{"compound": "chromium dichloride", "space_group": "No. 58", "system": "at 300 K", "method": "r2SCAN+U", "wavenumber below which modes carry 50% of the heat in a polycrystal with 100 nm grains [cm⁻¹]": 82, "wavenumber below which modes carry 90% of the heat in a polycrystal with 100 nm grains [cm⁻¹]": 163}
{"compound": "Hg₅MgTe₆", "space_group": "No. 156", "system": "+1.5% uniaxial strain along [11-20]", "method": "M06-SX", "calculated minimum vertical band gap [eV]": 0.364}
{"compound": "AlCaSiZn₂", "space_group": "No. 44", "method": "DFT-r2SCAN", "median phonon energy weighted by contribution to the resistivity at 77 K [meV]": 14}
{"compound": "F₃HSr", "space_group": "No. 62", "method": "BSE on r2SCAN", "F K-edge linear dichroism [Mb]": 1.83, "BSE core-exciton binding energy of the first F K-edge peak [eV]": 2.4}